* BaNi₂SiO₆ (P1, No. 1): r2SCAN+U unit cell volume (Z = 2) 248.2 Å³
* Ir₂RhAl₃ (P4/mmm, No. 123): PET-OMat-S (machine-learned potential) unit cell volume (6 atoms) 81.76 Å³
* SrBi₃ (Pm-3m, No. 221): r2SCAN meta-GGA cell volume (Z = 1) 129.0 Å³, volume per atom 32.25 Å³
* Cs10AgAuO4Te2 (I4/mmm): SevenNet-l3i5+D3(BJ) (machine-learned potential) unit cell volume (Z = 2) 1399 Å³
* ZrTiO4 (Pmn21): r2SCAN meta-GGA unit cell volume (12 atoms) 227.2 Å³
* Ru₄SbTe₇ (R3, No. 146): vdW-DF-cx unit cell volume (hexagonal axes) 788.4 Å³, number of formula units Z 3, volume per atom 21.90 Å³
* Ga₈P₇As (Cm, No. 8): r2SCAN meta-GGA cell volume (32 atoms) 656.6 Å³, volume per atom 20.52 Å³
* Sr₂CoWO₆ (Fm-3m, No. 225): r2SCAN meta-GGA volume of the unit cell 494.4 Å³, number of formula units Z 4
* Ca3V10O25 (P1): r2SCAN+U volume of the unit cell 960.6 Å³, number of atoms in the cell 76
* CoCu₃ (R-3m, No. 166): EAM (force field) unit cell volume (hexagonal axes, 12 atoms) 139.8 Å³
* K2ZrO2(O2) (P-1): r2SCAN meta-GGA unit cell volume (14 atoms) 235.1 Å³
* NbI₅ (P-1, No. 2): DFT (PBE) volume of the unit cell (12 atoms) 558.5 Å³
* PbSnTe₂ (R3m, No. 160): optB88-vdW volume of the unit cell (hexagonal axes, 12 atoms) 420.3 Å³
* Mg₆Pd₂Zn (P-3m1, No. 164): r2SCAN meta-GGA volume of the conventional unit cell (Z = 1) 159.9 Å³, volume per atom 17.76 Å³
* CuBeP (P4/nmm, No. 129): r2SCAN meta-GGA conventional cell volume (6 atoms) 74.82 Å³
* BaPb₂Te₂Se (Immm, No. 71): DFT-LDA volume of the conventional unit cell 403.1 Å³, number of atoms in the cell 12